First-principles data

## ErGa in Cmcm
PBEsol results
lattice constant a: 4.280 Å
lattice parameter b: 10.80 Å
lattice parameter c: 4.082 Å
density: 8.339 g/cm3
avg. NN distance r_NN: 2.815 Å
min. internuclear distance: 2.592 Å

## stannite Ag2CdGeSe4 in I-42m, no. 121, Li incorporated on the Cd sublattice (Li_Cd), under the most favorable growth conditions for the defect
r2SCAN+rVV10 with HSE06 band edges results
midgap formation energy: 0.24 eV

## FeRh4Zn2Si in P4/mmm, no. 123
r²SCAN results
interband contribution to ε_2 at 0.5 eV: 31
interband contribution to ε_2 at 0.75 eV: 26
interband contribution to ε_2 at 1 eV: 24
interband contribution to ε_2 at 1.25 eV: 24
interband contribution to ε_2 at 1.5 eV: 24
interband contribution to ε_2 at 2 eV: 24

## caesium carbonate in P21/c, no. 14
r²SCAN results
max. polar LO freq.: 1464 cm⁻¹

## C12H11Cl2MnN5O in Cc, no. 9
r2SCAN+rVV10 results
number of 3d electrons per manganese atom in filled states: 5.2
mean energy of the filled manganese 3d states measured from the valence band edge: -1.88 eV
number of 2p electrons per carbon atom in filled states: 2.5
mean energy of the filled carbon 2p states measured from the valence band edge: -6.02 eV
number of 2p electrons per oxygen atom in filled states: 4.7
mean energy of the filled oxygen 2p states measured from the valence band edge: -4.98 eV

## Ca4Ag3Au in Pmm2, no. 25
r²SCAN results
average atomic basin volume of calcium from Bader analysis: 15.8 Å³
average atomic basin volume of silver from Bader analysis: 36.4 Å³
average atomic basin volume of gold from Bader analysis: 38.2 Å³

## α-samarium sesquisulfide
r²SCAN results
average atomic basin volume of samarium from Bader analysis: 17.4 Å³
average atomic basin volume of sulfur from Bader analysis: 26.6 Å³

## ScMoAl2 in Immm, no. 71
r²SCAN results
Drude plasma energy ħΩ_p: 3.75 eV
rms band velocity at the Fermi level: 5.63 ×10⁵ m/s
λ × ρ_0: 20.8 ×10⁻¹⁶ Ω m²
ω_p,min: 3.56 eV
max. plasma freq.: 3.93 eV
ρλ product along the best axis: 18.9 ×10⁻¹⁶ Ω m²

## KFe3(HAsO4)2(AsO4)2 in C2/c, no. 15
r2SCAN+U results
magnetic moment per atom: 0.0 Bohr magnetons per atom

## dichromium carbide in Pnnm, no. 58
r²SCAN results
magnetic moment per atom: 0.0 Bohr magnetons per atom

## Ti3GaC2 MAX phase, (20-21) surface
r²SCAN results
γ_surf: 2.2 J/m2

## Ba3Rh2O9 in R-3c
r²SCAN results
one-dimensional rms displacement of Ba atoms at 298 K: 0.094 Å
one-dimensional rms displacement of Rh atoms at 298 K: 0.074 Å
one-dimensional rms displacement of O atoms at 298 K: 0.098 Å

## Sc2Mg5In in Amm2
r²SCAN results
volume per atom: 22 Å³ per atom

## Sr6CaSn(BO3)6 in R-3
r²SCAN results
rms displacement of B along c at 298 K: 0.077 Å
root mean square atomic displacement (B, ⊥ c, 298 K): 0.081 Å
rms displacement of O along c at 298 K: 0.089 Å
root mean square atomic displacement (O, ⊥ c, 298 K): 0.098 Å

## marcasite-type RuSb2 in Pnnm, holes
r2SCAN+SOC results
remark: The undoped crystal's own electrons and holes change the coefficient by 10 μV/K or more up to 10¹⁸ per cm³ at 300 K, up to 10²⁰ at 600 K and up to 10²⁰ at 900 K, and the second set's often at heavier doping and lower temperature too. Those values hang on the gap, and on giving electrons and holes the same relaxation time. HSE06 gives these bands a gap of 0.52 eV
maximum S²σ/τ at 300 K for abs(S) ≥ 100 μV/K: 17 ×10¹⁰ W/(m K² s)

## Ag2Ga2Se3S in C2
r²SCAN results
first moment of the normalized silver partial phonon density of states: 71 cm⁻¹
first moment of the normalized gallium partial phonon density of states: 174 cm⁻¹
first moment of the normalized selenium partial phonon density of states: 154 cm⁻¹
first moment of the normalized sulfur partial phonon density of states: 258 cm⁻¹